First-principles data

Q: What does HSE06 with spin-orbit coupling give for Se₂S (C2)?
A: The HSE06 direct–fundamental gap difference including SOC is 0.20 eV and the spin–orbit lowering of the HSE06 gap E_g is 0.02 eV.

Task: estimate the r²SCAN result for ScHfNi4Ga2 (P-6m2).
Answer: cell volume per atom 14.2 Å^3/atom